DFT results

According to r²SCAN+rVV10, La3Mg2As2S2 (R-3m) has a least plasma energy over polarisations of 1.23 eV, a ratio of the second-greatest to the greatest of the three principal plasma energies of 1, a share of sunlight that a flat surface absorbs of 53 %, a transmittance of daylight through a film 200 nm thick of 5 %, a plasmonic quality −ε1/ε2 at 555 nm of 0.00 and a reflectance at 555 nm of 14 %.